Simulation summary

crystal & space group & case & functional & remark & result \\
\hline
SrGaSn2 & No. 15 & - & DFT-r2SCAN & elastically unstable & D_calc 5.86 g/cm^3 \\
Zn2Sn3O8 & C2/m & at 300 K & DFT-r2SCAN & - & a-axis lattice thermal conductivity of a single 100 nm grain 4.8 W/m·K; b-axis lattice thermal conductivity of a single 100 nm grain 9.6 W/m·K; κ_L ∥ c (within one 100 nm grain) 10 W/m·K \\